Computed values

Ca3La2Pd4 (P2_1/c, monoclinic) by r²SCAN → energy above the hull (EAH) 9 meV atom⁻¹, cohesive energy Ec 4.10 eV/atom, density of states at the Fermi energy 0.44 per eV per atom, Sommerfeld constant without mass enhancement 9.36 mJ/(mol K²), density 6.03 g/cm³
BaAu2SnSe3S (P1, triclinic) by r²SCAN+rVV10 → lattice vibrational entropy at 50 K 79.2 J/(mol K), lattice vibrational entropy at 100 K 164.8 J/(mol K), lattice vibrational entropy at 200 K 280.0 J/(mol K), lattice vibrational entropy at 298 K 354.4 J/(mol K), lattice vibrational entropy at 600 K 491.2 J/(mol K), lattice vibrational entropy at 1000 K 592.0 J/(mol K)
SmMn7O12 (Im-3, cubic) by r²SCAN+U → energy above the hull (EAH) 27 meV atom⁻¹, density of states at the Fermi energy 0.15 per eV per atom, Sommerfeld constant without mass enhancement 7.0 mJ/(mol K²), density 5.84 g/cm³, μ_net without 4f moments 28.00 μB per formula unit
Gd3BiO7 (P-1, triclinic) by r²SCAN → lattice vibrational entropy at 50 K 21 J/(mol K), lattice vibrational entropy at 100 K 73 J/(mol K), lattice vibrational entropy at 200 K 175 J/(mol K), lattice vibrational entropy at 298 K 257 J/(mol K), lattice vibrational entropy at 600 K 428 J/(mol K), lattice vibrational entropy at 1000 K 563 J/(mol K)
glassy Si–N–H (68 at.% Si, 12 at.% N and 20 at.% H, ρ = 2.412 g/cm³) by r²SCAN+rVV10 (remark: a learned potential made the glass) → S_vib at T = 300 K 1.86 k_B per atom, ZPE 101 meV atom⁻¹
Re3Pd5 (Cmmm, orthorhombic) by PBEsol+DMFT → electronic specific heat coefficient 24.344 mJ/(mol K²)
Ti2WSi2 (P4/mbm, tetragonal) by PBEsol+DMFT → electronic specific heat coefficient 4.250 mJ/(mol K²)
PtInGa3 (P21/m) by r²SCAN → energy above the hull (EAH) 65 meV atom⁻¹, cohesive energy Ec 3.64 eV/atom, density of states at the Fermi energy 0.27 per eV per atom, Sommerfeld constant without mass enhancement 3.25 mJ/(mol K²), density 9.42 g/cm³, formation energy per atom including spin-orbit coupling -0.310 eV/atom
Mg2Ga2Se3S2 (P-3m1, trigonal) by r²SCAN+rVV10 → molar heat capacity at constant volume at 50 K 55.8 J/(mol K), molar heat capacity at constant volume at 100 K 126.9 J/(mol K), molar heat capacity at constant volume at 200 K 187.2 J/(mol K), molar heat capacity at constant volume at 298 K 206.1 J/(mol K), molar heat capacity at constant volume at 600 K 219.6 J/(mol K), molar heat capacity at constant volume at 1000 K 222.3 J/(mol K)
Co2TiSi2 (I4/mmm) by PBEsol+DMFT → electronic specific heat coefficient 7.750 mJ/(mol K²)
BaTiBi3 (P6_3/mmc, hexagonal), (10-10) face, film thickness 6.5 Å by PBEsol+DMFT → electronic specific heat coefficient 17.385 mJ/(mol K²)
La8MgCo4 (C2/m, monoclinic) by r²SCAN → energy above the hull (EAH) 105 meV atom⁻¹, cohesive energy Ec 3.97 eV/atom, density of states at the Fermi energy 0.81 per eV per atom, Sommerfeld constant without mass enhancement 24.7 mJ/(mol K²), density 5.86 g/cm³
ScIrCoSn (F-43m, cubic), (110) face, film thickness 8.9 Å by PBEsol+DMFT → electronic specific heat coefficient 12.424 mJ/(mol K²)
IrCuGa2 (Cmme, orthorhombic) by r²SCAN → energy above the hull (EAH) 12 meV atom⁻¹, cohesive energy Ec 4.54 eV/atom, density of states at the Fermi energy 0.10 per eV per atom, Sommerfeld constant without mass enhancement 0.96 mJ/(mol K²), density 12.09 g/cm³, formation energy per atom including spin-orbit coupling -0.353 eV/atom
Ca2MgAsP (Cmc21) by r²SCAN → molar heat capacity at constant volume at 50 K 26.5 J/(mol K), molar heat capacity at constant volume at 100 K 70.5 J/(mol K), molar heat capacity at constant volume at 200 K 105.0 J/(mol K), molar heat capacity at constant volume at 298 K 115.0 J/(mol K), molar heat capacity at constant volume at 600 K 122.0 J/(mol K), molar heat capacity at constant volume at 1000 K 124.0 J/(mol K)
SrZn2As2 (P-3m1, trigonal) by r²SCAN, harmonic, at constant volume → isochoric heat capacity at 298 K from r2SCAN harmonic lattice dynamics 119.5 J/(mol K)
MoRu3 (Pmm2, orthorhombic) by r²SCAN → molar heat capacity at constant volume at 50 K 18.8 J/(mol K), molar heat capacity at constant volume at 100 K 58.8 J/(mol K), molar heat capacity at constant volume at 200 K 86.4 J/(mol K), molar heat capacity at constant volume at 298 K 93.6 J/(mol K), molar heat capacity at constant volume at 600 K 98.0 J/(mol K), molar heat capacity at constant volume at 1000 K 99.2 J/(mol K)
Y2Cu4GeSi3 (P-4m2, tetragonal) by r²SCAN → energy above the hull (EAH) 73 meV atom⁻¹, cohesive energy Ec 4.71 eV/atom, density of states at the Fermi energy 0.33 per eV per atom, Sommerfeld constant without mass enhancement 7.8 mJ/(mol K²), density 6.14 g/cm³
GeO2 (C2/m) by r²SCAN, harmonic → first phonon band gap edge ratio from r2SCAN (upper/lower, 1 when there is no gap) 1, r2SCAN zero-point vibrational energy 83.3 meV atom⁻¹, vib. entropy (298 K, r2SCAN) 41.4 J/(mol K); vs measured: GeO2 (phase not stated): standard entropy = 13.21 cal/(mol K) (298 K)
Sc2ZrRu3 (P4/mmm, tetragonal) by r²SCAN → energy above the hull (EAH) 6 meV atom⁻¹, cohesive energy Ec 6.09 eV/atom, density of states at the Fermi energy 0.48 per eV per atom, Sommerfeld constant without mass enhancement 6.84 mJ/(mol K²), density 8.06 g/cm³
La3Ni2PtSn3 (P-62m, hexagonal) by r²SCAN → energy above the hull (EAH) 55 meV atom⁻¹, cohesive energy Ec 4.84 eV/atom, density of states at the Fermi energy 0.26 per eV per atom, Sommerfeld constant without mass enhancement 5.40 mJ/(mol K²), density 8.78 g/cm³, formation energy per atom including spin-orbit coupling -0.774 eV/atom
Ti2S (P-3m1, trigonal), at the lattice parameters of Hf2S by PBEsol+DMFT → electronic specific heat coefficient 5.166 mJ/(mol K²)
InAsS (P21/m) by r²SCAN+rVV10 → lattice vibrational entropy at 50 K 15.6 J/(mol K), lattice vibrational entropy at 100 K 41.7 J/(mol K), lattice vibrational entropy at 200 K 82.5 J/(mol K), lattice vibrational entropy at 298 K 110.1 J/(mol K), lattice vibrational entropy at 600 K 160.8 J/(mol K), lattice vibrational entropy at 1000 K 198.6 J/(mol K)
Sr4NiPtCu2P4 (Imm2, orthorhombic) by PBEsol+DMFT → electronic specific heat coefficient 6.84 mJ/(mol K²)